Calculated properties

| Compound | Space group | Case | Method | Remark | Result |
|---|---|---|---|---|---|
| Ra2UO2(PO4)2 | C2/m | - | r²SCAN | - | E(VB) − E(VB−1) 0.03 eV |
| ilmenite-type CaSnO3 | - | p-type transport | r²SCAN + spin-orbit coupling | - | Seebeck coefficient at 600 K and a carrier concentration of 1e+18 cm⁻³ 879 μV K⁻¹; Seebeck coefficient at 600 K and a carrier concentration of 1e+19 cm⁻³ 681 μV K⁻¹; Seebeck coefficient at 600 K and a carrier concentration of 1e+20 cm⁻³ 482 μV K⁻¹; Seebeck coefficient at 600 K and a carrier concentration of 1e+21 cm⁻³ 284 μV K⁻¹ |
| Mg5Ga4Bi | P4/mmm | - | r²SCAN | - | plasma frequency 8.70 eV; rms band velocity at the Fermi level 13.2 ×10⁵ m/s; ρλ 8.98 ×10⁻¹⁶ Ω m²; ωp,min 6.89 eV; highest plasma frequency ωp in any direction 9.48 eV; figure of merit ρλ along the optimal transport axis 7.82 ×10⁻¹⁶ Ω m² |
| ordered Hg0.25Cd0.75Te | P-43m | Cd-on-Hg antisite, in the growth limit that most favours this defect | r²SCAN+rVV10 with HSE06 band edges | - | formation energy ΔEf with the Fermi level at the center of the bandgap -0.01 eV |
| Bi2WO6 | C2/m | - | PBEsol | doubtful | effective mass of electrons 2.22 m₀ |
| BaHfWN4 | P2_1/m | - | r²SCAN | - | average volume per atom 16.9 Å³ per atom |
| KCr5O8 | C2/m | - | r²SCAN+U shifted to the HSE06 gap | - | n∞ 2.08; electronic part of the relative permittivity (εel) 4.35; real part of the complex refractive index at 589 nm 2.14; static electronic birefringence 0.099; refractive-index anisotropy at 589 nm 0.109; constringence 28 |
| NiPt(BO3)2 | R-3 | - | r²SCAN+U | - | minimum boron–oxygen bond distance d_min 1.37 angstrom; minimum platinum–oxygen bond distance d_min 2.02 angstrom; minimum nickel–oxygen bond distance d_min 2.07 angstrom |
| TbErGeBr2 | P3m1 | - | r²SCAN+rVV10 | 4f levels left out | E_hull 1 meV atom⁻¹; theoretical density 6.55 g/cc |
| ordered Pd7Ga0.5Al0.5 | P4/mmm | - | r²SCAN | - | 4d orbital population per Pd atom (occupied states) 9.3; occupied Pd 4d band center relative to the Fermi level -2.63 eV; 4s orbital population per Ga atom (occupied states) 1.1; occupied Ga 4s band center relative to the Fermi level -7.00 eV; 4p orbital population per Ga atom (occupied states) 2.0; occupied Ga 4p band center relative to the Fermi level -3.99 eV |
| TlNiF3 | Pm-3m | in the TlPdF3 lattice | MACE-MPA-0 (machine-learned potential) | - | B0 32 GPa |
| Tl5PuSe4 | C2/m | - | HSE06 | - | calculated smallest direct gap 0.95 eV |
| CuBSeS | Cc | F on the Se site | HSE06 | - | (0/+) CTL above the VBM 1.36 eV; (0/+) CTL below the CBM 1.02 eV; (-/0) CTL above the VBM 1.67 eV; (-/0) CTL below the CBM 0.70 eV |
| MgVP2O7 | P-1 | - | r²SCAN+U | - | Néel temperature TN 4.0 K; magnetic transition temperature from mean-field theory (MFT) 7.4 K; Weiss temperature -5.3 K; energy span of the magnon dispersion 1.5 meV; spin-wave velocity along the fastest direction 0.55 km/s; lowest spin-wave speed c_min 0.29 km/s |
| Ta2Co2GaSb | I-42d | 300 K | r²SCAN | - | lattice thermal conductivity κL 16 W m⁻¹ K⁻¹; κ_lat without phonon-isotope scattering 16 W m⁻¹ K⁻¹; κ_lat (grain size 100 nm) 8.4 W m⁻¹ K⁻¹; phononic thermal diffusivity 6.8 mm²/s; constant-volume volumetric heat capacity ρc_v 2.35 MJ/(m³ K); specific-heat-weighted anharmonic phonon linewidth in percent of frequency 0.48 |
| TiCrB4 | Immm | - | r²SCAN | - | CIELAB lightness 78; CIE a* 1; CIELAB b* 5; CIE 1976 a,b chroma 5 |